Within r²SCAN+rVV10, CoGa2Se4 (P-3m1) is found to have an unscreened plasma frequency of 1.48 eV, an rms band velocity at the Fermi level of 3.33 ×10⁵ m/s, a product of electrical resistivity ρ and carrier mean free path λ of 77.7 ×10⁻¹⁶ Ω m², a lowest Drude plasma frequency of 0.45 eV, an ω_p,max of 1.78 eV and a best-axis ρλ of 53.4 ×10⁻¹⁶ Ω m².
FeGe₂ (iron digermanide) (C2/m, monoclinic) was studied in DFT (r2SCAN), where its unscreened plasma frequency equals 2.55 eV, its rms band velocity at the Fermi level equals 3.77 ×10⁵ m/s, its product of electrical resistivity ρ and carrier mean free path λ equals 29.8 ×10⁻¹⁶ Ω m², its lowest Drude plasma frequency equals 1.83 eV, its ω_p,max equals 3.27 eV and its best-axis ρλ equals 18.5 ×10⁻¹⁶ Ω m².
Fe₅Ir (P4/mmm, tetragonal) was studied in DFT (r2SCAN), where its unscreened plasma frequency equals 5.31 eV, its rms band velocity at the Fermi level equals 5.43 ×10⁵ m/s, its product of electrical resistivity ρ and carrier mean free path λ equals 11.1 ×10⁻¹⁶ Ω m², its lowest Drude plasma frequency equals 5.07 eV, its ω_p,max equals 5.43 eV and its best-axis ρλ equals 10.1 ×10⁻¹⁶ Ω m².
Within DFT (r2SCAN), Sc₆SnAs₂Te₃ (C2/m, monoclinic) is found to have an unscreened plasma frequency of 3.14 eV, an rms band velocity at the Fermi level of 4.61 ×10⁵ m/s, a product of electrical resistivity ρ and carrier mean free path λ of 24.2 ×10⁻¹⁶ Ω m², a lowest Drude plasma frequency of 2.44 eV, an ω_p,max of 3.59 eV and a best-axis ρλ of 18.8 ×10⁻¹⁶ Ω m².
Ca₂MnPt₃Si₄ (P4̄m2, tetragonal) was studied in DFT (r2SCAN), where its unscreened plasma frequency equals 3.15 eV, its rms band velocity at the Fermi level equals 3.86 ×10⁵ m/s, its product of electrical resistivity ρ and carrier mean free path λ equals 20.8 ×10⁻¹⁶ Ω m², its lowest Drude plasma frequency equals 2.07 eV, its ω_p,max equals 3.57 eV and its best-axis ρλ equals 16.7 ×10⁻¹⁶ Ω m².
Within DFT (r2SCAN), La₂Pt₃Si₅ (Ibam, orthorhombic) is found to have an unscreened plasma frequency of 3.00 eV, an rms band velocity at the Fermi level of 4.83 ×10⁵ m/s, a product of electrical resistivity ρ and carrier mean free path λ of 29.3 ×10⁻¹⁶ Ω m², a lowest Drude plasma frequency of 2.03 eV, an ω_p,max of 3.46 eV and a best-axis ρλ of 22.9 ×10⁻¹⁶ Ω m².
Ba₂SrGa₂ (Immm, orthorhombic) was studied in DFT (r2SCAN), where its unscreened plasma frequency equals 2.26 eV, its rms band velocity at the Fermi level equals 3.64 ×10⁵ m/s, its product of electrical resistivity ρ and carrier mean free path λ equals 36.8 ×10⁻¹⁶ Ω m², its lowest Drude plasma frequency equals 2.16 eV, its ω_p,max equals 2.31 eV and its best-axis ρλ equals 34.9 ×10⁻¹⁶ Ω m².
Within DFT (r2SCAN), ScHf₇Zr₂ (Cmmm, orthorhombic) is found to have an unscreened plasma frequency of 2.97 eV, an rms band velocity at the Fermi level of 3.04 ×10⁵ m/s, a product of electrical resistivity ρ and carrier mean free path λ of 18.1 ×10⁻¹⁶ Ω m², a lowest Drude plasma frequency of 2.95 eV, an ω_p,max of 2.99 eV and a best-axis ρλ of 17.0 ×10⁻¹⁶ Ω m².
Na₄Sc₃US₈ (R3̄m, rhombohedral) was studied in DFT (r2SCAN), where its unscreened plasma frequency equals 0.59 eV, its rms band velocity at the Fermi level equals 1.93 ×10⁵ m/s, its product of electrical resistivity ρ and carrier mean free path λ equals 284 ×10⁻¹⁶ Ω m², its lowest Drude plasma frequency equals 0.37 eV, its ω_p,max equals 0.67 eV and its best-axis ρλ equals 221 ×10⁻¹⁶ Ω m².
Zr₂Zn₁₅Al₂ (R3̄m, rhombohedral) was studied in DFT (r2SCAN), where its unscreened plasma frequency equals 3.91 eV, its rms band velocity at the Fermi level equals 6.08 ×10⁵ m/s, its product of electrical resistivity ρ and carrier mean free path λ equals 20.5 ×10⁻¹⁶ Ω m², its lowest Drude plasma frequency equals 3.78 eV, its ω_p,max equals 4.17 eV and its best-axis ρλ equals 17.4 ×10⁻¹⁶ Ω m².
Ba₂CaPt₉ (R3̄m, rhombohedral) was studied in DFT (r2SCAN), where its unscreened plasma frequency equals 2.98 eV, its rms band velocity at the Fermi level equals 3.29 ×10⁵ m/s, its product of electrical resistivity ρ and carrier mean free path λ equals 21.4 ×10⁻¹⁶ Ω m², its lowest Drude plasma frequency equals 2.29 eV, its ω_p,max equals 3.27 eV and its best-axis ρλ equals 19.0 ×10⁻¹⁶ Ω m².
Within DFT (r2SCAN), NbRu₂P₁₂ (C2/c, monoclinic) is found to have an unscreened plasma frequency of 1.57 eV, an rms band velocity at the Fermi level of 2.58 ×10⁵ m/s, a product of electrical resistivity ρ and carrier mean free path λ of 56.3 ×10⁻¹⁶ Ω m², a lowest Drude plasma frequency of 1.35 eV, an ω_p,max of 1.73 eV and a best-axis ρλ of 41.6 ×10⁻¹⁶ Ω m².
Within DFT (r2SCAN), CoGaGe (P4/nmm) is found to have an unscreened plasma frequency of 4.06 eV, an rms band velocity at the Fermi level of 5.45 ×10⁵ m/s, a product of electrical resistivity ρ and carrier mean free path λ of 16.7 ×10⁻¹⁶ Ω m², a lowest Drude plasma frequency of 2.80 eV, an ω_p,max of 4.56 eV and a best-axis ρλ of 13.2 ×10⁻¹⁶ Ω m².
Co₆GaB₂ (Immm, orthorhombic) was studied in DFT (r2SCAN), where its unscreened plasma frequency equals 2.94 eV, its rms band velocity at the Fermi level equals 2.07 ×10⁵ m/s, its product of electrical resistivity ρ and carrier mean free path λ equals 15.8 ×10⁻¹⁶ Ω m², its lowest Drude plasma frequency equals 2.75 eV, its ω_p,max equals 3.05 eV and its best-axis ρλ equals 15.1 ×10⁻¹⁶ Ω m².
Within DFT (r2SCAN), Er2Zn17 (R-3m) is found to have an unscreened plasma frequency of 4.35 eV, an rms band velocity at the Fermi level of 7.43 ×10⁵ m/s, a product of electrical resistivity ρ and carrier mean free path λ of 20.1 ×10⁻¹⁶ Ω m², a lowest Drude plasma frequency of 4.30 eV, an ω_p,max of 4.47 eV and a best-axis ρλ of 19.7 ×10⁻¹⁶ Ω m².
Within DFT (r2SCAN), U₃Hf₂ZrN₆ (C2/m, monoclinic) is found to have an unscreened plasma frequency of 3.99 eV, an rms band velocity at the Fermi level of 4.82 ×10⁵ m/s, a product of electrical resistivity ρ and carrier mean free path λ of 16.2 ×10⁻¹⁶ Ω m², a lowest Drude plasma frequency of 3.83 eV, an ω_p,max of 4.20 eV and a best-axis ρλ of 14.8 ×10⁻¹⁶ Ω m².
Zr₄Pd₇Ga₆ (Im3̄m, cubic) was studied in DFT (r2SCAN), where its unscreened plasma frequency equals 2.50 eV, its rms band velocity at the Fermi level equals 2.85 ×10⁵ m/s and its product of electrical resistivity ρ and carrier mean free path λ equals 23.4 ×10⁻¹⁶ Ω m².
Within DFT (r2SCAN), BaSr2Ga2Sn2 (Immm) is found to have an unscreened plasma frequency of 2.32 eV, an rms band velocity at the Fermi level of 4.83 ×10⁵ m/s, a product of electrical resistivity ρ and carrier mean free path λ of 45.9 ×10⁻¹⁶ Ω m², a lowest Drude plasma frequency of 1.05 eV, an ω_p,max of 2.90 eV and a best-axis ρλ of 28.7 ×10⁻¹⁶ Ω m².
AgBi₂SnS₅ (Cmc2₁, orthorhombic) was studied in r²SCAN+rVV10, where its unscreened plasma frequency equals 1.81 eV, its rms band velocity at the Fermi level equals 3.38 ×10⁵ m/s, its product of electrical resistivity ρ and carrier mean free path λ equals 52.6 ×10⁻¹⁶ Ω m², its lowest Drude plasma frequency equals 0.98 eV, its ω_p,max equals 2.29 eV and its best-axis ρλ equals 30.9 ×10⁻¹⁶ Ω m².
Nb₃MoIr₄ (Pmmm, orthorhombic) was studied in DFT (r2SCAN), where its unscreened plasma frequency equals 6.25 eV, its rms band velocity at the Fermi level equals 5.73 ×10⁵ m/s, its product of electrical resistivity ρ and carrier mean free path λ equals 7.82 ×10⁻¹⁶ Ω m², its lowest Drude plasma frequency equals 5.48 eV, its ω_p,max equals 6.83 eV and its best-axis ρλ equals 6.89 ×10⁻¹⁶ Ω m².
Within DFT (r2SCAN), GdPaMn₄Si₄ (P4/mmm, tetragonal) is found to have an unscreened plasma frequency of 2.18 eV, an rms band velocity at the Fermi level of 2.38 ×10⁵ m/s, a product of electrical resistivity ρ and carrier mean free path λ of 26.0 ×10⁻¹⁶ Ω m², a lowest Drude plasma frequency of 2.04 eV, an ω_p,max of 2.25 eV and a best-axis ρλ of 23.8 ×10⁻¹⁶ Ω m².
Yb₃Sn₅ (Cmcm, orthorhombic) was studied in DFT (r2SCAN), where its unscreened plasma frequency equals 2.60 eV, its rms band velocity at the Fermi level equals 3.45 ×10⁵ m/s, its product of electrical resistivity ρ and carrier mean free path λ equals 27.2 ×10⁻¹⁶ Ω m², its lowest Drude plasma frequency equals 2.30 eV, its ω_p,max equals 2.85 eV and its best-axis ρλ equals 24.3 ×10⁻¹⁶ Ω m².
Ca2Pd2Ga (Immm) was studied in DFT (r2SCAN), where its unscreened plasma frequency equals 4.42 eV, its rms band velocity at the Fermi level equals 6.20 ×10⁵ m/s, its product of electrical resistivity ρ and carrier mean free path λ equals 17.5 ×10⁻¹⁶ Ω m², its lowest Drude plasma frequency equals 2.62 eV, its ω_p,max equals 6.41 eV and its best-axis ρλ equals 9.39 ×10⁻¹⁶ Ω m².
CaSc₄O₆ (Cmcm, orthorhombic) was studied in DFT (r2SCAN), where its unscreened plasma frequency equals 2.92 eV, its rms band velocity at the Fermi level equals 3.42 ×10⁵ m/s, its product of electrical resistivity ρ and carrier mean free path λ equals 21.4 ×10⁻¹⁶ Ω m², its lowest Drude plasma frequency equals 0.89 eV, its ω_p,max equals 3.77 eV and its best-axis ρλ equals 13.7 ×10⁻¹⁶ Ω m².
Within DFT (r2SCAN), Ca₃Zn₂Al₇ (R3̄m, rhombohedral) is found to have an unscreened plasma frequency of 4.82 eV, an rms band velocity at the Fermi level of 7.10 ×10⁵ m/s, a product of electrical resistivity ρ and carrier mean free path λ of 16.1 ×10⁻¹⁶ Ω m², a lowest Drude plasma frequency of 4.11 eV, an ω_p,max of 5.13 eV and a best-axis ρλ of 14.1 ×10⁻¹⁶ Ω m².
MnRuRh₆ (P4/mmm, tetragonal) was studied in DFT (r2SCAN), where its unscreened plasma frequency equals 4.86 eV, its rms band velocity at the Fermi level equals 3.66 ×10⁵ m/s, its product of electrical resistivity ρ and carrier mean free path λ equals 8.72 ×10⁻¹⁶ Ω m², its lowest Drude plasma frequency equals 4.51 eV, its ω_p,max equals 5.02 eV and its best-axis ρλ equals 8.49 ×10⁻¹⁶ Ω m².
Within DFT (r2SCAN), Mg₂Au₃Al₂ (C2/m, monoclinic) is found to have an unscreened plasma frequency of 6.93 eV, an rms band velocity at the Fermi level of 10.2 ×10⁵ m/s, a product of electrical resistivity ρ and carrier mean free path λ of 11.0 ×10⁻¹⁶ Ω m², a lowest Drude plasma frequency of 6.80 eV, an ω_p,max of 7.19 eV and a best-axis ρλ of 10.2 ×10⁻¹⁶ Ω m².
Ni₈Rh₆Pt (P1̄, triclinic) was studied in DFT (r2SCAN), where its unscreened plasma frequency equals 3.79 eV, its rms band velocity at the Fermi level equals 2.62 ×10⁵ m/s, its product of electrical resistivity ρ and carrier mean free path λ equals 10.3 ×10⁻¹⁶ Ω m², its lowest Drude plasma frequency equals 3.54 eV, its ω_p,max equals 4.02 eV and its best-axis ρλ equals 9.38 ×10⁻¹⁶ Ω m².
Mg₃AgZn₂ (P4/mmm, tetragonal) was studied in DFT (r2SCAN), where its unscreened plasma frequency equals 7.60 eV, its rms band velocity at the Fermi level equals 12.2 ×10⁵ m/s, its product of electrical resistivity ρ and carrier mean free path λ equals 10.8 ×10⁻¹⁶ Ω m², its lowest Drude plasma frequency equals 7.31 eV, its ω_p,max equals 7.75 eV and its best-axis ρλ equals 10.4 ×10⁻¹⁶ Ω m².
Within DFT (r2SCAN), Pd₈AuGa₂ (C2/m, monoclinic) is found to have an unscreened plasma frequency of 4.54 eV, an rms band velocity at the Fermi level of 5.12 ×10⁵ m/s, a product of electrical resistivity ρ and carrier mean free path λ of 14.0 ×10⁻¹⁶ Ω m², a lowest Drude plasma frequency of 4.06 eV, an ω_p,max of 4.92 eV and a best-axis ρλ of 12.8 ×10⁻¹⁶ Ω m².
Ca₂LaGaN (P4/mmm, tetragonal) was studied in DFT (r2SCAN), where its unscreened plasma frequency equals 2.09 eV, its rms band velocity at the Fermi level equals 2.43 ×10⁵ m/s, its product of electrical resistivity ρ and carrier mean free path λ equals 30.8 ×10⁻¹⁶ Ω m², its lowest Drude plasma frequency equals 1.99 eV, its ω_p,max equals 2.26 eV and its best-axis ρλ equals 23.0 ×10⁻¹⁶ Ω m².
Within DFT (r2SCAN), ScNiRhPt (Pmmm, orthorhombic) is found to have an unscreened plasma frequency of 5.02 eV, an rms band velocity at the Fermi level of 4.63 ×10⁵ m/s, a product of electrical resistivity ρ and carrier mean free path λ of 9.83 ×10⁻¹⁶ Ω m², a lowest Drude plasma frequency of 4.77 eV, an ω_p,max of 5.15 eV and a best-axis ρλ of 9.58 ×10⁻¹⁶ Ω m².